Computed values

At the r²SCAN level, CuNiZrTe3 in C2/m, No. 12 shows a conventional cell volume of 595.2 Å³, a number of atoms in the cell of 24 and a volume per atom of 24.80 Å³.

According to PET-OMat-S (machine-learned potential), Sr2IrNiO6 in I4/m has a conventional cell volume of 251.7 Å³ and a number of formula units Z of 2.

At the r²SCAN level, corundum-type Lu2S3 shows a conventional cell volume (hexagonal axes) of 713.8 Å³, a number of formula units Z of 6 and a volume per atom of 23.79 Å³.

According to r²SCAN, CeAg4Bi in F-43m, No. 216 has a conventional cell volume of 531.8 Å³, a number of atoms in the cell of 24 and a volume per atom of 22.16 Å³.

At the GGA-PBE level, PtPdNi2 in Pmmm, No. 47 shows a conventional cell volume (Z = 1) of 53.36 Å³.

According to HSE, Cs2Hg2Se3 in C2/m, No. 12 has a conventional cell volume (Z = 2) of 510.3 Å³.

At the r²SCAN level, Y2RhPtIn4 in Amm2, No. 38 shows a conventional cell volume of 349.9 Å³ and a number of formula units Z of 2.

According to SevenNet-0 (machine-learned potential), NiTa2 in Fm-3m has a conventional cell volume of 208.2 Å³ and a number of formula units Z of 4.

According to PET-OMat-S (machine-learned potential), LiZnAuSn in F-43m, No. 216 has a conventional cell volume (16 atoms) of 291.5 Å³ and a volume per atom of 18.22 Å³.

According to GGA-PBEsol, LuSc3Ge4 in Cm, No. 8 has a conventional cell volume (Z = 2) of 304.9 Å³ and a volume per atom of 19.06 Å³.

At the r²SCAN+U level, Ba2Co2O5 in Pmn2_1, No. 31 shows a conventional cell volume of 285.3 Å³, a number of atoms in the cell of 18 and a volume per atom of 15.85 Å³.

At the r²SCAN level, Zr2CdZn2 in P4/mbm, No. 127 shows a conventional cell volume of 188.7 Å³ and a number of atoms in the cell of 10.